Calculated properties

Q: What does MACE-MPA-0 (machine-learned potential) give for H2NiSeO5 [C2/c]?
A: The volume of the unit cell is 387.6 Å³ and the number of formula units Z is 4.

Q: What does DFT-r2SCAN give for Heusler ScCu2Ga [Fm-3m]?
A: The volume of the unit cell is 230.6 Å³ and the number of atoms in the cell is 16.

Task: estimate the DFT-r2SCAN result for CoPtZrSi₂ [F222, orthorhombic].
Answer: volume of the unit cell (60 atoms) 873.6 Å³

Task: estimate the DFT-PBE result for CaNiC₂ [P1, triclinic].
Answer: volume of the unit cell 152.6 Å³ and number of atoms in the cell 12

Q: What does DFT-r2SCAN give for LaCo₂SbN [Cmcm, orthorhombic]?
A: The volume of the unit cell is 325.4 Å³ and the number of atoms in the cell is 20.

Task: estimate the DFT-PBEsol result for MgCoF₄ [Cmmm, orthorhombic].
Answer: volume of the unit cell 134.2 Å³ and number of atoms in the cell 12

Task: estimate the DFT (LDA) result for FeW₃Co₂Ni₂ [Cmm2, orthorhombic].
Answer: volume of the unit cell 191.4 Å³, number of formula units Z 2 and volume per atom 11.97 Å³

Task: estimate the r2SCAN+rVV10 result for cubic perovskite lanthanum titanium trioxide.
Answer: volume of the unit cell 60.53 Å³, number of formula units Z 1 and volume per atom 12.11 Å³

Q: What does DFT-r2SCAN give for CsKNaBP2 [P4/nmm]?
A: The volume of the unit cell (Z = 2) is 368.0 Å³.

Q: What does DFT-r2SCAN give for In₄Al₂O₉ [Cmcm, orthorhombic]?
A: The volume of the unit cell (Z = 4) is 698.4 Å³.

Task: estimate the DFT-r2SCAN result for K₂Ca₉Ni₆Ru₁₈P₂₄ [Cmm2, orthorhombic].
Answer: volume of the unit cell 2004 Å³, number of formula units Z 2 and volume per atom 16.98 Å³

Task: estimate the DFT-PBE result for HfTi₃Si₈ [Imm2, orthorhombic].
Answer: volume of the unit cell 358.7 Å³ and number of formula units Z 2